{"compound": "orthorhombic Li1 Rb2 Sb2 Y1", "space_group": "Ibam", "method": "DFT (r2SCAN)", "r2SCAN band gap before spin-orbit correction [eV]": 1.28}
{"compound": "tetragonal Ba2 Ga3 In4 Sn1", "space_group": "P-4m2", "method": "DFT (r2SCAN)", "spectral width of the hyperbolic regime [eV]": 0.00, "interband ε2 averaged over 800–2500 nm": 29}
{"compound": "orthorhombic Cu1 La1 Si3", "space_group": "Cmmm", "method": "DFT (r2SCAN)", "CIE L*": 79, "color coordinate a*": 1, "CIE 1976 b* coordinate": 2, "metric chroma C*ab": 2}
{"compound": "tetragonal Mg4 Ni1 Pt5", "space_group": "P4/mmm", "method": "DFT (r2SCAN)", "Ni spin moment magnitude (with SOC) [μB]": 1.02, "total spin moment (SOC included) [μB per formula unit]": 1.35}
{"compound": "sulvanite-type Cu3TaTe4", "system": "Cu self-interstitial", "method": "r²SCAN+rVV10 with HSE06 band edges", "unpaired electron count at charge +1": 0.00, "unpaired electron count at charge 0": 1}
{"compound": "SrCu2O2", "space_group": "I41/amd", "system": "N on O's site, in the growth that favours it most", "method": "r²SCAN with HSE06 band edges", "remark": "further charges may be stable", "formation energy with the Fermi level at midgap [eV]": 3.08}
{"compound": "tetragonal Ag1 Cd1 O4 P1", "space_group": "I-4", "method": "DFT (PBEsol)", "lowest q = 0 optical phonon frequency ν_opt (minus sign if imaginary) [1/cm]": 46.23, "average ε∞": 3.287, "long-wavelength index of refraction (isotropic average)": 1.813, "birefringence Δn (ne − no)": -0.040}
{"compound": "BaRh2As2", "space_group": "C2/c", "method": "DFT (r2SCAN)", "interband contribution to ε2 at 3 eV": 9.1, "interband contribution to ε2 at 5 eV": 6.4}
{"compound": "rhombohedral Br2 Cl1 Rb1", "space_group": "R3m", "method": "r²SCAN+rVV10", "energy above hull (E_hull) [meV per atom]": 40, "cohesive energy of the solid [eV/atom]": 2.43, "density [g/cm³]": 3.72}
{"compound": "monoclinic Ac2 Ce1 Cs2 S6", "space_group": "C2/m", "method": "r²SCAN+rVV10", "Ac 5f orbital occupancy per atom": 0.5, "mean energy of the filled actinium 5f states measured from the valence band edge [eV]": -1.97, "S 3p orbital occupancy per atom": 4.7, "mean energy of the filled sulfur 3p states measured from the valence band edge [eV]": -0.98}
{"compound": "beta-NdIr2Si2", "method": "DFT (r2SCAN)", "remark": "4f moments left out", "net spin moment [μB per atom]": 0.0}
{"compound": "BaLa2ZnS5", "space_group": "I4/mcm", "system": "electrons", "method": "r²SCAN + SOC", "maximum PF/τ at room temperature [×10¹⁰ W/(m K² s)]": 3.3, "maximum PF/τ at 600 K [×10¹⁰ W/(m K² s)]": 9.0, "maximum PF/τ at 900 K [×10¹⁰ W/(m K² s)]": 14}
{"compound": "monoclinic La1 O5 Ru1 Si1", "space_group": "C2/c", "method": "r²SCAN+rVV10", "formation enthalpy [eV/atom]": -2.7}
{"compound": "orthorhombic Ba1 F4 Zn1", "space_group": "Cmc21", "method": "DFT (r2SCAN)", "conduction-band density-of-states effective mass [m_e]": 0.53, "Nc at room temperature [per cm³]": 9.7e+18, "energy separation between the two lowest conduction bands [eV]": 2.12, "mh* [m_e]": 4.6, "hole DOS effective mass [m_e]": 15, "Nv at room temperature [per cm³]": 1.4e+21}
{"compound": "orthorhombic KAgCmTe3", "space_group": "Cmcm", "method": "r²SCAN+rVV10", "Vzz(K) [×10²¹ V/m²]": -0.13, "K-site field-gradient asymmetry parameter": 0.43, "K quadrupolar coupling magnitude [MHz]": 0.183, "K NQR frequency ν_NQR (highest line) [MHz]": 0.094, "Vzz(Ag) [×10²¹ V/m²]": -2.36, "Ag-site field-gradient asymmetry parameter": 0.56}
{"compound": "monoclinic As3 Ga2 In1", "space_group": "Cc", "method": "r²SCAN + SOC", "remark": "The undoped crystal's own electrons and holes change the coefficient by 10 μV/K or more up to 10¹⁸ per cm³ at 900 K, and the second set's often at heavier doping and lower temperature too. Those values hang on the gap, and on giving electrons and holes the same relaxation time. r2SCAN usually makes a gap too narrow. HSE06 gives these bands a gap of 0.91 eV", "undoped electrical conductivity over relaxation time along the third principal axis at room temperature [×10¹⁸ per Ω m s]": 1.9e-05, "undoped electrical conductivity over relaxation time along the third principal axis at 600 K [×10¹⁸ per Ω m s]": 0.013, "undoped electrical conductivity over relaxation time along the third principal axis at 900 K [×10¹⁸ per Ω m s]": 0.14}
{"compound": "hexagonal La2O3", "space_group": "P-3m1", "system": "Si interstitial, growth conditions giving the lowest defect formation energy", "method": "r²SCAN with HSE06 band edges", "remark": "further charges may be stable", "defect formation energy ΔHD,q (q = +3, EF = EV) [eV]": -5.97, "defect formation energy ΔHD,q (q = +2, EF = EV) [eV]": -3.26, "defect formation energy ΔHD,q (q = 0, EF = EV) [eV]": 5.08}
{"compound": "cubic Ca1 F6 Sn1", "space_group": "Fm-3m", "method": "hybrid DFT (HSE06)", "computed band gap Eg [eV]": 8.1}
{"compound": "monoclinic Al1 Ba5 I5", "space_group": "C2/m", "method": "r²SCAN+rVV10", "formation enthalpy [eV/atom]": -1.5}
{"compound": "hexagonal Au1 Pt2 Y3 Zn3", "space_group": "P-62m", "method": "DFT (r2SCAN)", "ρ × λ (worst axis) [×10⁻¹⁶ Ω m²]": 21.3}
{"compound": "monoclinic Bi1 N1 O6 Se1", "space_group": "C2/c", "method": "r²SCAN+rVV10", "C11 [GPa]": 59.6, "C12 [GPa]": 19.7, "C13 [GPa]": 24.6, "C22 [GPa]": 89.9, "C23 [GPa]": 19.2, "C33 [GPa]": 84.8}
{"compound": "film of Ru(0001) on M′-fergusonite-structured YTaO4(−111)", "method": "r²SCAN+rVV10", "remark": "this method failed a lab check: a work of adhesion's change between two substrates", "work of interfacial separation per unit area [J/m2]": 1.25, "work of adhesion (limited to the metal's work of cohesion) [J/m2]": 1.25, "wetting angle [°]": 128}
{"compound": "orthorhombic Ga1 In1 Zn1 Zr1", "space_group": "Pmmm", "method": "DFT (r2SCAN)", "volume-normalized absorption cross section of a small nanosphere in water (400–700 nm) [μm²/μm³]": 10, "volume-normalized absorption cross section of a small nanosphere in water (700–1350 nm) [μm²/μm³]": 6.3}
{"compound": "Ca3Si2P4", "space_group": "P21/c", "method": "r²SCAN + SOC", "remark": "The undoped crystal's own electrons and holes change the coefficient by 10 μV/K or more up to 10¹⁸ per cm³ at 900 K, and the second set's often at heavier doping and lower temperature too. Those values hang on the gap, and on giving electrons and holes the same relaxation time. r2SCAN usually makes a gap too narrow. HSE06 gives these bands a gap of 1.52 eV", "intrinsic S(600 K) along the σ_max axis [μV/K]": -472, "intrinsic S(900 K) along the σ_max axis [μV/K]": -425, "undoped Seebeck coefficient along the second-best conducting direction at 600 K [μV/K]": -362, "undoped Seebeck coefficient along the second-best conducting direction at 900 K [μV/K]": -238}